Computed values

We ran PBEsol+DMFT on FeCo2Pt3 in Cm and found that its largest lasting moment of a d shell in the paramagnet is 2.441 μB and its largest instantaneous moment of a d shell is 2.732 μB.
When NiP in Cmcm is calculated with PBEsol, the density of states within about 0.4 eV of the Fermi level is 0.470 states/eV per atom.